{"compound": "orthorhombic NaHgAsO4", "space_group": "Cmcm", "method": "r2SCAN", "heat of formation [eV atom⁻¹]": -1.3}
{"compound": "monoclinic Ga2TeSSe", "space_group": "Cc", "method": "WC", "heat of formation [eV atom⁻¹]": -0.5}
{"compound": "rhombohedral KIn2PuI6", "space_group": "R3", "method": "r²SCAN+rVV10", "heat of formation [eV atom⁻¹]": -1.1}
{"compound": "hexagonal YCdIn", "space_group": "P63mc", "method": "r2SCAN", "heat of formation [eV atom⁻¹]": -0.6}
{"compound": "tetragonal Ba2Ca2BiSbO", "space_group": "I4mm", "method": "r²SCAN+rVV10", "heat of formation [eV atom⁻¹]": -1.9}
{"compound": "cubic ordered Ge0.125Si0.875", "space_group": "P-43m", "method": "r2SCAN", "heat of formation [eV atom⁻¹]": 0.0}
{"compound": "tetragonal BaMgGaSn2", "space_group": "I-4m2", "method": "LDA", "heat of formation [eV atom⁻¹]": -0.5}
{"compound": "PtxNi1−xTe2 (x = 0.75)", "space_group": "P-3m1", "system": "configurationally random alloy", "method": "r²SCAN+rVV10", "heat of formation [eV atom⁻¹]": -0.4}